First-principles data

* CuAu-ordered CuInS2 (P-4m2): r²SCAN, quasi-harmonic to first order, at constant pressure, with the electrons' part, if any heat capacity at constant pressure at 300 K (r2SCAN) 92.4 J/(mol K)
* rutile GeO2: GGA-PBEsol minimum optical phonon frequency ω_min at the Γ point (imaginary modes negative) 150.7 1/cm, coefficient of linear expansion at 300 K averaged over the three principal axes 5.471 10⁻⁶/K, linear thermal expansivity normal to the c-axis at 300 K 6.882 10⁻⁶/K, CTE ∥ c at 300 K 2.647 10⁻⁶/K, mode-averaged Grüneisen parameter at T = 300 K 1.196, C_p(300 K) 52.35 J/(mol K) [observed: linear thermal expansion coefficient 4.51 10⁻⁶/K (tetragonal, 300 K, directional average), linear thermal expansion coefficient 7.01 10⁻⁶/K (tetragonal, in the basal plane, 300 K), linear thermal expansion coefficient 1.61 10⁻⁶/K (tetragonal, along c, 300 K), Grüneisen parameter 1.166 (rutile, 293 K, thermal, from Hill average bulk modulus, ultrasonic pulse), heat capacity 50.166 J/(mol K) (tetragonal, 298 K)]
* Tl2PdSnSe4 (I4/mcm), element: Tl: PBEsol, harmonic, at constant volume PBEsol harmonic phonon heat capacity C_V at 298 K 193.6 J/(mol K)
* CaAl2Si2-type BaMg2As2: GGA-PBEsol entropy at 298.15 K 172.20 J/(mol K)
* Nb6SnSb (Pm-3): PET-OMAD, quasi-harmonic to first order, at constant pressure (on a structure that the potential relaxed and DFT didn't) constant-pressure heat capacity at 300 K from a machine-learning potential 192.8 J/(mol K)
* Pt: GGA-PBEsol coefficient of linear expansion at 300 K averaged over the three principal axes 8.273 10⁻⁶/K, mode-averaged Grüneisen parameter at T = 300 K 2.572, C_p(300 K) 25.79 J/(mol K), entropy at 298.15 K 40.69 J/(mol K) [observed: linear thermal expansion coefficient 9 10⁻⁶/K (fcc, 293 K), Grüneisen parameter 2.54 (fcc, 298 K, from expansion, compressibility and heat capacity), heat capacity 25.6 J/(mol K) (historical 1819 measurement), standard entropy 41.63 J/(mol K) (fcc, 298 K)]
* NaCl: GGA-PBEsol coefficient of linear expansion at 300 K averaged over the three principal axes 36.29 10⁻⁶/K, mode-averaged Grüneisen parameter at T = 300 K 1.601, C_p(300 K) 50.28 J/(mol K), entropy at 298.15 K 71.34 J/(mol K) [observed: linear thermal expansion coefficient 39.7 10⁻⁶/K (293 K), Grüneisen parameter 1.57 (283 K), heat capacity 49.8 J/(mol K) (cubic, single crystal), standard entropy 17.2 cal/(mol K) (298 K, heat capacity integration)]
* nickeline (NiAs) (P63/mmc), at 4 GPa: PET-OMAD-S (machine-learned potential) minimum optical phonon frequency ω_min at the Γ point (imaginary modes negative) 141.1 1/cm, coefficient of linear expansion at 300 K averaged over the three principal axes 12.69 10⁻⁶/K, mode-averaged Grüneisen parameter at T = 300 K 2.126, C_p(300 K) 47.88 J/(mol K), entropy at 298.15 K 65.84 J/(mol K) [observed: NiAs (P63/mmc) at ambient pressure: standard entropy 45.4 J/(mol K) (298.15 K)]